Computed values

formula; symmetry; case; method; remark; result
monoclinic iodyl fluoride (IO2F); Cc; -; PET-OMat-S+D3(BJ) (machine-learned potential); -; wavenumber of the lowest-lying optical phonon at the Brillouin zone centre (negative if imaginary) 83.88 cm⁻¹
monoclinic La2B2O4SeS; Cm; -; DFT-r2SCAN; -; "wavenumber of the lowest-lying optical phonon at the Brillouin zone centre (negative if imaginary) 54.25 cm⁻¹; ε∞ (isotropic average) 3.646; static refractive index n(0) averaged over directions 1.909"
trigonal BiTeF; P3m1; under uniaxial strain of +1.6% in the [11-20] direction; SevenNet-0+D3(BJ) (machine-learned potential); doubtful: it relaxed to a cell whose proportions differ from the given one's by over 8%; wavenumber of the lowest-lying optical phonon at the Brillouin zone centre (negative if imaginary) 79.77 cm⁻¹
Sn2PbSi5; P-42m; -1.5% uniaxial strain along [001]; PET-MAD-S 1.6 (machine-learned potential); -; wavenumber of the lowest-lying optical phonon at the Brillouin zone centre (negative if imaginary) 56.73 cm⁻¹